[DFT-r2SCAN] Tl-2212 (Cu₂CaBa₂Tl₂O₈): bulk/shear modulus ratio = 2.38, longitudinal wave velocity = 4.47 km/s, shear sound velocity = 2.32 km/s, Debye-averaged speed of sound = 2.59 km/s, θ_Debye = 311 K, minimum phonon thermal conductivity = 0.82 W m⁻¹ K⁻¹ [experiment: Debye temperature = 255 K (calorimetric, low-temperature limit)]
[DFT-r2SCAN] AgFrF₅ (C2/m), -1% biaxial strain parallel to (010): unit-cell parameter a = 11.12 Å, lattice parameter b = 4.229 Å, c-axis lattice parameter = 6.960 Å, density ρ = 5.532 g/cm^3, mean nearest-neighbour (NN) spacing = 2.130 Å, min. F–1NN distance = 1.907 Å